Calculated properties

MgZn3Se4 (Pmm2)
functional: LAK
unit-cell volume: 195.8 Å³
number of atoms in the cell: 8
volume per atom: 24.48 Å³

TaW3 (P4/nmm)
functional: r2SCAN+rVV10+SOC
volume of the unit cell (8 atoms): 129.8 Å³

KNi2CoO6 (Cmcm)
functional: r2SCAN+U
cell volume (Z = 4): 513.2 Å³

TiO3 (R-3m)
functional: PET-OMat-S (machine-learned potential)
remark: doubtful: it relaxed to a cell whose proportions differ from the given one's by over 8%
unit cell volume (hexagonal axes, 12 atoms): 175.4 Å³
volume per atom: 14.62 Å³

YPt6B2 (P6/mmm)
functional: PBEsol
conventional cell volume (9 atoms): 144.7 Å³

Sr6ScGa(BO3)6 (R-3)
functional: r2SCAN
conventional cell volume (hexagonal axes): 1141 Å³
number of atoms in the cell: 96

Nb12Ga6B5C (P-31m)
functional: PBEsol
volume of the unit cell: 352.6 Å³
number of formula units Z: 1

CaRe4B4 (P42/n)
functional: r2SCAN
cell volume V (18 atoms): 230.0 Å³

B20 NiSi
functional: PBEsol
unit cell volume: 89.19 Å³
number of formula units Z: 4

CaCu4P2 (R-3m)
functional: AM05
unit cell volume (hexagonal axes, 21 atoms): 301.1 Å³

Pb2SeTe (P3m1)
functional: PBEsol
unit-cell volume: 154.0 Å³
number of formula units Z: 1
volume per atom: 38.50 Å³

Na2LiBi3S6 (C2/m)
functional: PET-OMat-S (machine-learned potential)
cell volume V: 566.2 Å³
number of formula units Z: 2
volume per atom: 23.59 Å³